Computed values

r2SCAN+rVV10 run on monoclinic Cr3 K1 Mn2 Te8 [C2/m, monoclinic] finished: shortest Cr–Te bond length = 2.71 Å, shortest Mn–Te bond length = 2.75 Å, shortest K–Te bond length = 3.77 Å
r2SCAN+rVV10 run on monoclinic Ac1 Cl8 Na2 Np1 [P2/m, monoclinic] finished: shortest Np–Cl bond length = 2.87 Å, shortest Na–Cl bond length = 2.93 Å, shortest Ac–Cl bond length = 2.97 Å
r2SCAN+rVV10 run on triclinic C13H10N4O [P-1, triclinic] finished: shortest C–H bond length = 1.08 Å, shortest C–N bond length = 1.16 Å, shortest C–O bond length = 1.23 Å, closest C–C contact distance = 1.37 Å
r²SCAN run on NbMnRu2 [Fm-3m] finished: shortest Mn–Ru bond length = 2.68 Å, shortest Nb–Ru bond length = 2.68 Å